{"formula": "HgBe3Se4", "sg": "P-43m", "xc": "r2SCAN", "volume [Å³ per atom]": 20}
{"formula": "WTeSe", "sg": "C2/m", "case": "600 K", "xc": "r2SCAN+rVV10", "cubic forces at classical thermal displacements percent of harmonic": 20, "four phonon percent of heat carrying phonons scattering": 4, "tunnelling percent of conductivity": 1}
{"formula": "C17H22N2O2", "sg": "P1", "xc": "r2SCAN+rVV10 shifted to the HSE06 gap", "onset of direct absorption at 1 per μm [eV]": 5.06, "calculated onset above band gap [eV]": 0.62, "onset of direct absorption at 10 per μm [eV]": 5.23, "direct absorption at 589 nm [per μm]": 0.00, "efficiency of an ideal solar cell 0.5 μm thick by direct absorption [%]": 0.0}
{"formula": "full-Heusler Co2MnGa", "case": "j: 0.38, double counting: fixed, bands: pbesol, kelvin: 600", "xc": "PBEsol+DMFT at 600 K with J = 0.38 eV and a fixed double counting", "magnetic ions' share of the states at the poorer edge of the gap by DMFT, taken as 0 if there is no gap or a wide band sets it [%]": 0.00}
{"formula": "MgMnGa4Se8", "sg": "P-4", "xc": "r2SCAN+rVV10 and HSE06", "strongest infrared line [cm-1]": 238, "strongest infrared line's intensity [km/mol]": 671, "total infrared intensity [km/mol]": 2935, "highest polar longitudinal frequency [cm-1]": 317}
{"formula": "Zr5Ru6Al", "sg": "Immm", "xc": "r2SCAN", "bulk modulus [GPa]": 195}
{"formula": "Fe2GeO5", "sg": "P-1", "xc": "r2SCAN+U and HSE06", "electronic permittivity": 4.49, "ionic permittivity": 9.74, "refractive index": 2.12, "birefringence": 0.105, "reflectance below the gap": 0.129, "electronic polarisability [Å³ per formula unit]": 11.4}
{"formula": "HfNi2Si2", "sg": "I4/mmm", "xc": "optPBE-vdW", "volume [Å³ per atom]": 14}
{"formula": "MgSi4C4", "sg": "R-3m", "xc": "HSE06", "calculated band gap [eV]": 2.4}
{"formula": "LiTlF4", "sg": "I41/a", "xc": "HSE06", "calculated least direct gap [eV]": 4.95, "calculated band gap with spin-orbit coupling [eV]": 4.74, "calculated least direct gap with spin-orbit coupling [eV]": 4.93}
{"formula": "VW4Mo", "sg": "P-3m1", "xc": "r2SCAN", "nearest neighbours (W–W) [Å]": 2.69, "nearest neighbours (V–Mo) [Å]": 2.71, "nearest neighbours (V–W) [Å]": 2.71}
{"formula": "RbMnUTe5", "sg": "Pmma", "xc": "r2SCAN+rVV10", "sizes of spin moments (with spin-orbit coupling, Mn) [μB]": 3.88, "sizes of spin moments (with spin-orbit coupling, U) [μB]": 1.99}
{"formula": "TiInO3", "sg": "P-1", "case": "random solid solution", "xc": "r2SCAN+U", "formation energy [eV per atom]": -2.5}
{"formula": "La12MgSi5", "sg": "Immm", "xc": "r2SCAN", "electrons per atom (filled shells, La 5d)": 2.2, "band centre from the Fermi level (filled shells, La 5d) [eV]": -1.36, "electrons per atom (filled shells, La 4f)": 0.1, "band centre from the Fermi level (filled shells, La 4f) [eV]": -1.12, "electrons per atom (filled shells, Si 3p)": 2.8, "band centre from the Fermi level (filled shells, Si 3p) [eV]": -2.17}
{"formula": "MgPbSe2", "sg": "P4/mmm", "xc": "PBEsol", "shear modulus (Hill average) [GPa]": 32.52, "Young's modulus (Hill average) [GPa]": 81.95, "elastic constant C11 [GPa]": 99.40, "elastic constant C12 [GPa]": 54.71, "elastic constant C13 [GPa]": 17.36, "elastic constant C33 [GPa]": 134.6}
{"formula": "La2Mg15Al2", "sg": "R-3m", "xc": "r2SCAN", "volume [Å³ per atom]": 24}
{"formula": "BaMn2BiAs", "sg": "I4mm", "xc": "PBEsol", "remark": "not the ground state", "density of states within about 0.2 eV of the Fermi level [states/eV per atom]": 0.646, "spin polarisation near the Fermi level [%]": -21.36, "shear modulus (Hill average) [GPa]": 35.77, "Young's modulus (Hill average) [GPa]": 90.61, "elastic constant C11 [GPa]": 107.2, "elastic constant C12 [GPa]": 50.18}
{"formula": "SrBi2Te4", "sg": "R-3m", "xc": "r2SCAN+rVV10", "energy above hull [meV/atom]": 39, "cohesive energy [eV/atom]": 3.17, "density [g/cm³]": 6.74, "formation energy with spin-orbit coupling [eV/atom]": -0.674}
{"formula": "Sr10Bi3Sb3", "sg": "P-62m", "xc": "r2SCAN+rVV10", "log moment slope with log volume": -0.15, "hydrostatic bulk modulus [GPa]": 30.7}
{"formula": "CsKCd2SPo2", "sg": "Cm", "case": "+3.6% equibiaxial strain in (001), other strain components zero", "xc": "HSE06", "mean distance to the nearest neighbour [Å]": 2.901, "shortest distance from S to its first shell of neighbours [Å]": 2.535, "longest distance from S to its first shell of neighbours [Å]": 2.549}
{"formula": "Cu2CdSiS4", "sg": "I-42m", "case": "holes", "xc": "r2SCAN + SOC", "Seebeck coefficient at 600 K (doping 1e+18 per cm³) [μV/K]": 759, "Seebeck coefficient at 600 K (doping 1e+19 per cm³) [μV/K]": 562, "Seebeck coefficient at 600 K (doping 1e+20 per cm³) [μV/K]": 367, "Seebeck coefficient at 600 K (doping 1e+21 per cm³) [μV/K]": 194}
{"formula": "C12H20S6", "sg": "I41/a", "xc": "r2SCAN+rVV10", "hole mass (in the ab plane) [m_e]": 5.4, "hole mass (along c) [m_e]": 2.9}
{"formula": "KBe2H5", "sg": "C2", "xc": "r2SCAN", "energy above hull [meV/atom]": 0.0, "cohesive energy [eV/atom]": 2.76, "density [g/cm³]": 1.18}
{"formula": "α-molybdenum trioxide", "case": "Ta substitutional on Mo (TaMo)", "xc": "HSE06", "remark": "further charges may be stable", "zero phonon line (electron capture at charge 0) [eV]": 1.95, "relaxation energy (electron capture at charge 0) [eV]": 1.30, "mean phonon energy (electron capture at charge 0) [meV]": 72, "lower bound on the Huang Rhys factor (electron capture at charge 0)": 18.0, "classical barrier to nonradiative capture (electron capture at charge 0) [eV]": 0.08}
{"formula": "Ba4Bi2O", "sg": "I4mm", "xc": "r2SCAN and r2SCAN+rVV10", "remark": "signs depend on the cell's orientation", "Pockels coefficient (r33) [pm/V]": -4.88, "Pockels coefficient (r51) [pm/V]": 4.26, "Pockels coefficient (r13) [pm/V]": 2.89}
{"formula": "Ti4NbS8", "sg": "R-3m", "xc": "r2SCAN", "shear modulus [GPa]": 56.8, "Young's modulus [GPa]": 139, "Poisson ratio": 0.23, "density [g/cm³]": 3.82, "hydrostatic bulk modulus [GPa]": 85.1, "universal anisotropy index": 0.30}
{"formula": "La3Ga5SnO14", "sg": "P321", "case": "negative charge carriers (e⁻)", "xc": "HSE06 + SOC", "Seebeck coefficient at 900 K (doping 1e+18 per cm³) [μV/K]": -522, "Seebeck coefficient at 900 K (doping 1e+19 per cm³) [μV/K]": -326, "Seebeck coefficient at 900 K (doping 1e+20 per cm³) [μV/K]": -146}
{"formula": "Mg8B5N10I", "sg": "Imma", "case": "Mg-site vacancy (VMg), 8i site at (0.2, 0.25, 0.03)", "xc": "DD-RSH-CAM", "transition level above valence band (-1/-2) [eV]": 2.68, "transition level below conduction band (-1/-2) [eV]": 2.69}
{"formula": "RbYHf2O6", "sg": "P21/c", "xc": "r2SCAN+rVV10", "density [g/cm³]": 7.40, "energy above competing phases [meV/atom]": 20, "cohesive energy [eV/atom]": 7.12}
{"formula": "CuSeF", "sg": "C2/m", "xc": "r2SCAN+rVV10", "vibrational free energy (50 K) [meV/atom]": 33, "vibrational free energy (100 K) [meV/atom]": 29, "vibrational free energy (200 K) [meV/atom]": 10, "vibrational free energy (298 K) [meV/atom]": -19, "vibrational free energy (600 K) [meV/atom]": -151, "vibrational free energy (1000 K) [meV/atom]": -386}
{"formula": "ordered Cd0.4Zn0.6Te", "sg": "Cm", "case": "neutral H interstitial defect (H(i)), 30 atoms/cell", "xc": "r2SCAN", "calculated widest gap near the Fermi level [eV]": 0.689, "calculated gap between filled and empty levels [eV]": 0.689, "measured": "Cd0.4Zn0.6Te (alloy, zincblende, F-43m): optical gap = 1.7 eV (film, direct, thermally evaporated, annealed at 400 C in Ar, UV-VIS-NIR spectroscopy)"}
{"formula": "SrAlGaB2O7", "sg": "R3", "xc": "PBEsol", "remark": "without LO-TO splitting", "highest zone-center phonon [cm⁻¹]": 1269}